{"formula": "Nb6Mo3O18(SeO3)4(SeO4)2", "sg": "C2", "xc": "HSE06+D3", "computed least direct gap [eV]": 4.08, "density [g/cm³]": 4.31, "energy above competing phases [meV/atom]": 50}